* monoclinic titanium nitride Ti4N in C2/m: DFT-r2SCAN volume of the unit cell 144.9 Å³, number of atoms in the cell 10, volume per atom 14.49 Å³
* orthorhombic rubidium silver vanadium telluride Rb2AgVTe4 in Fddd: DFT-PBE unit cell volume 2460 Å³, number of atoms in the cell 64
* orthorhombic titanium osmium copper telluride Ti8OsCu2Te in Cmcm: HSE06+D3 cell volume V (Z = 4) 722.9 Å³, volume per atom 15.06 Å³
* LaIr in P63/mmc: DFT-PBEsol unit cell volume (Z = 2) 97.08 Å³